We ran rVV10 on monoclinic MoO6W (space group No. 6) and found that its conventional cell volume is 102.9 Å³, its number of atoms in the cell is 8 and its volume per atom is 12.87 Å³.